We ran r²SCAN on Cs3AgF7 in P4/mbm and found that its cell volume is 452.3 Å³ and its number of formula units Z is 2.
When iron diantimonide in Pnnm, #58 is calculated with r²SCAN, the cell volume is 126.3 Å³ and the number of formula units Z is 2.
When C₆H₃I₃ in C2/c, #15 is calculated with r2SCAN+D3(BJ), the cell volume is 900.7 Å³, the number of formula units Z is 4 and the volume per atom is 18.77 Å³.
We ran r2SCAN+rVV10 on AcPtPb intermetallic in P6̄m2, #187 and found that its cell volume is 82.23 Å³ and its number of atoms in the cell is 3.
When Sr2SnTiO6 in I4/m is calculated with GGA-PBE, the cell volume is 259.6 Å³ and the number of formula units Z is 2.
We ran GGA-PBEsol on dicobalt silicide in Pnma, #62 and found that its cell volume (Z = 4) is 123.0 Å³.
We ran r²SCAN on Li4SnS4 in I222 and found that its cell volume is 368.3 Å³ and its number of formula units Z is 2.
When tantalum niobium silicide (Ta₂NbSi₆) in C222, #21 is calculated with PET-MAD-S 1.6 (machine-learned potential), the cell volume (18 atoms) is 257.7 Å³.